Calculated properties

r2SCAN gives YRhPdSn in F-43m a Sn 5s electron count per atom (filled states) of 1.3, a band center ε_5s − E_F of occupied Sn states of -8.17 eV, a Sn 5p electron count per atom (filled states) of 2.8 and a band center ε_5p − E_F of occupied Sn states of -3.38 eV.

r2SCAN+rVV10 predicts that KTcP in P4/nmm has a real part ε_1 of the complex permittivity for 633 nm light of 1.6 and an optical dielectric constant (imaginary part, 633 nm) of 4.3.

HSE06 predicts that dhcp Pd in P63/mmc (+1.6% uniaxial strain along [11-20]) (remark: without LO-TO splitting) has a top zone-centre optical mode of 223 cm-1.

r2SCAN+rVV10 gives the monolayer MoTe2/Co(10-10) interface a work of adhesion W_adh for rigid separation of 1.18 J/m^2, an interlayer distance of 2.33 Å, a work function Φ of the contact of 4.84 eV and a ΔE_vac on adding the sheet of -0.600 eV.

r2SCAN predicts that La2Ni3CuSi4 in P-4m2 has a reflectivity (450 nm) of 42 %, a reflectivity (550 nm) of 41 %, a reflectivity (633 nm) of 45 % and a reflectivity (650 nm) of 46 %.

PBEsol predicts that CsIF6 in R-3m has a calculated minimum direct band gap of 4.131 eV.

r2SCAN gives L21 Ni2HfAl an average volume per atom of 13.8 Å³ per atom.

r2SCAN gives Mg7Ge9O24 in R3 an average volume per atom of 9.9 Å³ per atom.

r2SCAN+U predicts that LiCe2TiO6 in P21/c has a net spin moment of 0.00 μB per atom.

r2SCAN predicts that Pd2ZnAl6 in C2/m has a Pd-site V_zz of 0.97 ×10²¹ V/m², an EFG asymmetry (Pd) of 0.34, a Pd quadrupolar coupling magnitude of 15.5 MHz, a Pd NQR frequency ν_NQR (highest line) of 4.54 MHz, a Zn-site V_zz of 1.67 ×10²¹ V/m² and an EFG asymmetry (Zn) of 0.77.

r2SCAN+rVV10 predicts that NdSm3S6 in P21/m (remark: 4f levels left out) has an energy above hull (E_hull) of 30 meV per atom and a D_calc of 5.30 g cm⁻³.

PBEsol gives Zr2MnCo6Sn3 in Immm an average volume per atom of 14.3 Å³ per atom.

r2SCAN with HSE06 band edges gives N substituting for O in gamma-Mg2GeO4 (in the growth that favours it most) a formation energy with the Fermi level at midgap of 3.15 eV.

r2SCAN+rVV10 predicts that C3F4 in Pbcn has a mean C on-site force constant of 775 N/m and a mean F on-site force constant of 253 N/m.

r2SCAN gives Na5WO6 in C2/m a ρλ figure of merit along the worst transport axis of 412 ×10⁻¹⁶ Ω m² and a spin polarisation of the current of -100 %.

r2SCAN+rVV10 predicts that Cs2Se4S in P-1 has a formation energy from the elements of -0.73 eV atom⁻¹.

r2SCAN+rVV10 gives Au2InGaTe4 in I-4 an average Bader volume of Au of 29.3 Å³, an average Bader volume of In of 24.8 Å³, an average Bader volume of Ga of 18.7 Å³ and an average Bader volume of Te of 36.8 Å³.

r2SCAN predicts that Hf7Bi in I4/mmm has an unscreened plasma frequency of 2.96 eV, an RMS Fermi velocity of 2.88 ×10⁵ m/s, a ρ_0λ product of 17.9 ×10⁻¹⁶ Ω m², a smallest principal plasma frequency of 2.63 eV, a maximum plasma energy ħω_p of 3.12 eV and a ρ × λ (best axis) of 16.5 ×10⁻¹⁶ Ω m².

r2SCAN predicts that MnCoB2 in Pmc21 has an average DOS within approximately ±0.4 eV of the Fermi level of 0.468 states/eV per atom, a spin polarisation near the Fermi level of -40.86 % and a largest local spin magnetic moment μ_spin of 2.284 Bohr magnetons.

r2SCAN predicts that Sc3Pd2PtIn3 in P-62m has a B_0 of 109 GPa.

r2SCAN gives WCrCo2 in P4/mmm an unscreened free-carrier plasma energy ħω_p of 4.93 eV, a minimum unscreened plasma energy over polarizations of 4.69 eV, a lowest plasmon energy ħω_pl of 16.93 eV, a solar energy absorption of an opaque layer of 35 %, a luminous transmittance T_lum for a 10 nm thin film of 10 % and a width of the hyperbolic region of 0.00 eV.

r2SCAN + SOC gives electrons in CaSnN2 in R-3m a peak thermoelectric power factor per relaxation time at 300 K of 1.8 ×10¹⁰ W/(m K² s), a peak thermoelectric power factor per relaxation time at 600 K of 4.9 ×10¹⁰ W/(m K² s) and a peak thermoelectric power factor per relaxation time at 900 K of 8.8 ×10¹⁰ W/(m K² s).

r2SCAN+rVV10 gives C26H8F2N4S4 in P-1 a B_0 of 16 GPa.

r2SCAN+rVV10 gives Sn2O(C4O4)·H2O in C2/m an elastic stiffness C44 of 19.2 GPa, an elastic stiffness C55 of 6.8 GPa, an elastic stiffness C66 of 9.7 GPa, an elastic stiffness C15 of 3.1 GPa, an elastic stiffness C25 of 0.1 GPa and an elastic stiffness C35 of -3.1 GPa.